According to r²SCAN, BiSc2MoO8 [Cmmm] has a small-sphere absorption in water over the 400–700 nm range of 5.7 μm²/μm³ and a small-sphere absorption in water over the 700–1350 nm range of 8.6 μm²/μm³.